Computed values

B1 Ga1 Pt6 Sr2 (space group R-3m, rhombohedral) | r²SCAN | field gradient Vzz (Sr) 1.52 ×10²¹ V/m² | field gradient's asymmetry (Sr) 0.00 | quadrupole coupling size (Sr) 11.2 MHz | highest NQR line (Sr) 1.87 MHz | field gradient Vzz (Ga) -11.8 ×10²¹ V/m² | field gradient's asymmetry (Ga) 0.00
Fe1 Pd1 Sn2 Ta2 (space group I-42d, tetragonal) | r²SCAN | electron Frohlich coupling 0.336 | electron polaron binding 11 meV | electron polaron mass 0.99 m_e | mean longitudinal polar phonon 33 meV
calcite (calcium carbonate), +2.25% biaxial strain in (10-10), no Poisson relaxation | G0W0+BSE | binding energy of the lowest direct exciton 3.127 eV | energy of the lowest bright exciton 7.084 eV | refractive index at 589 nm with excitons 1.639 [measured: unstrained CaCO3 (R-3c): refractive index = 1.59 (293 K, average value)]
barium metaniobate (space group Cm, monoclinic) | r²SCAN | bulk modulus 126 GPa
La2Pd2O7 (space group Fd-3m) | r²SCAN | formation energy -2.02 eV/atom
Ca1 O5 V3 (space group Cmcm, orthorhombic), start: r²SCAN | G₀W₀@r²SCAN | splitting of the conduction edge between the spins by G0W0 from r2SCAN 0.00 eV | splitting of the valence edge between the spins by G0W0 from r2SCAN 0.00 eV
CaCuO2 (space group Cmmm) | r²SCAN+U | mean Bader basin volume (Ca) 10.9 Å³ | mean Bader basin volume (Cu) 11.0 Å³ | mean Bader basin volume (O) 13.0 Å³
La2SiO5 (space group P21/c) | r²SCAN | strongest Raman line 321 cm-1 | strongest Raman line percent of area 10 | strongest Raman line efficiency 37 ×10⁻⁹ per cm per sr | total Raman efficiency 380 ×10⁻⁹ per cm per sr | mean electronic permittivity 3.63
Ge1 Mg2 O6 Ti1 (space group Amm2, orthorhombic), SL with (m, n) = (2, 2) | r²SCAN | electron effective mass 1.40 m_e
B6P (space group R-3m) | r²SCAN | nearest neighbours (B–B) 1.74 Å | nearest neighbours (B–P) 1.91 Å
Bi1 O8 V2 Y1 (space group I-4m2, tetragonal), n-type carriers | HSE06 with spin–orbit coupling | Seebeck coefficient at 300 K (doping 1e+18 per cm³) -666 μV/K | Seebeck coefficient at 300 K (doping 1e+19 per cm³) -468 μV/K | Seebeck coefficient at 300 K (doping 1e+20 per cm³) -271 μV/K | Seebeck coefficient at 300 K (doping 1e+21 per cm³) -93 μV/K
Co2 Ir1 (space group P6/mmm, hexagonal), 193Ir Mössbauer spectrum | r²SCAN | isomer shift against Ir metal (Ir) 0.48 mm/s